DFT results

When Ca2Ir2GaSi (P4mm) is calculated with r2SCAN meta-GGA, the shortest Ir–Si distance is 2.40 Å, the shortest Ir–Ga distance is 2.54 Å, the shortest Ca–Ir distance is 3.02 Å and the shortest Ca–Ga distance is 3.09 Å.
When Be2GeSiAs4 (I-4) is calculated with r2SCAN meta-GGA, the shortest Be–As distance is 2.25 Å, the shortest Si–As distance is 2.37 Å and the shortest Ge–As distance is 2.43 Å.
When the potassium rhodium uranium selenide K2Rh2USe6 (No. 12) is calculated with r2SCAN+rVV10, the shortest Rh–Se distance is 2.52 Å, the shortest U–Se distance is 2.81 Å and the shortest K–Se distance is 3.23 Å.
We ran r2SCAN+rVV10 on C3H5N3O5Sr (Ima2) and found that its shortest O–H distance is 0.98 Å, its shortest N–H distance is 1.02 Å, its shortest C–O distance is 1.26 Å, its shortest C–N distance is 1.33 Å and its shortest Sr–O distance is 2.56 Å.